First-principles data

Compound, Space group, Case, Functional, Remark, Result
Sr2PtAlO6, R-3m, -, r2SCAN meta-GGA, -, N_4d(EF) of Sr in states/(eV·Sr atom) 0.026; N_5d(EF) of Pt in states/(eV·Pt atom) 0.63; N_3p(EF) of Al in states/(eV·Al atom) 0.007; N_2p(EF) of O in states/(eV·O atom) 0.22
Cu2ZnBr4, I-42m, -, MACE-MPA-0+D3(BJ) (machine-learned potential), -, K0 23 GPa
FePS, P2_1/c, -, r2SCAN meta-GGA, -, hole effective mass along b 1.2 m0; hole effective mass at 4 degrees from the crystallographic a direction 1.9 m0; effective hole mass along a direction tilted 4° from the normal to the a–b plane 5.0 m0
MgTiCu4, P4/mmm, -, r2SCAN meta-GGA, -, D(EF) 0.44 per eV per atom
Ca2ScO3, Immm, -, linear response in r2SCAN, -, electron-phonon mass enhancement parameter λ 0.35
Bi2SnTe4, R-3m, absolute temperature 300 K, r2SCAN+rVV10, -, lattice thermal conductivity κL 1.2 W/(m K); kL (no isotope scattering) 1.2 W/(m K); lattice thermal conductivity κL for 100 nm grains 0.93 W/(m K); lattice thermal diffusivity αL 0.97 mm²/s; constant-volume heat capacity 1.20 MJ/(m³ K); specific-heat-weighted anharmonic phonon linewidth in percent of frequency 3.0
Cs2Cu2PuO6, C2/m, -, r2SCAN+U, -, N_3d(EF) of Cu in states/(eV·Cu atom) 0.12; N_6d(EF) of Pu in states/(eV·Pu atom) 0.008; N_5f(EF) of Pu in states/(eV·Pu atom) 0.075; N_2p(EF) of O in states/(eV·O atom) 0.024
AgAs2(001) slab, P2_1/c, t_film = 11.6 Å, HSE06 hybrid DFT, -, E_vac − E_VBM 5.03 eV
Al3P2As, Imm2, -, r2SCAN meta-GGA, -, K0 86 GPa
K4AuBi, C2/c, -, r2SCAN meta-GGA, -, number of 3p electrons per potassium atom in filled states 6.0; occupied K 3p band centre relative to the VBM -15.02 eV; number of 5d electrons per gold atom in filled states 9.9; occupied Au 5d band centre relative to the VBM -3.51 eV; number of 6s electrons per bismuth atom in filled states 1.8; occupied Bi 6s band centre relative to the VBM -9.13 eV
SrNiF6(10-10) (R-3m) covered by HgCdTe2(100) (P-4m2) [zincblende (110)], -, -, r2SCAN+rVV10 with HSE06 band edges, -, valence band discontinuity ΔEv (positive if higher in the film) 3.11 eV; conduction band discontinuity ΔEc (positive if higher in the film) -0.29 eV
interface between TiRh3 and AlP(110), -, -, r2SCAN meta-GGA, -, interfacial energy 0.32 J/m2
Cu2NiGe, I4/mmm, -, r2SCAN meta-GGA, -, interband contribution to ε2 at 0.5 eV 15; interband contribution to ε2 at 0.75 eV 14; interband contribution to ε2 at 1 eV 25; interband contribution to ε2 at 1.25 eV 27; interband contribution to ε2 at 1.5 eV 26; interband contribution to ε2 at 2 eV 14
Cu2ZnSi, R3m, -, r2SCAN meta-GGA, -, zz component of the Zn electric-field-gradient tensor in its principal axis system -2.34 ×10²¹ V/m²; η of the EFG at Zn 0.00; absolute value of the nuclear quadrupole coupling constant of zinc 6.91 MHz; position of the highest-frequency peak in the zinc NQR spectrum 2.07 MHz; zz component of the Si electric-field-gradient tensor in its principal axis system -3.57 ×10²¹ V/m²; η of the EFG at Si 0.00
Mg substituting for Ga at the Au(001)/GaAs(001) interface, -, 0.78×10¹⁴/cm², r2SCAN meta-GGA, an idealized interface; this method failed its lab check on Si and Ge, impurity segregation energy (interface minus bulk GaAs) -0.77 eV; ΔΦBn (doped − undoped) 0.04 eV
PtS2, Fd-3m, -, HSE06 hybrid DFT, -, computed minimum vertical gap between the valence and conduction bands 2.22 eV